Calculated properties

PBEsol+D3(BJ) gives NaN3 (space group R-3m) (+3% uniaxial strain along [11-20], other dimensions held) a computed band-gap energy of 4.01 eV.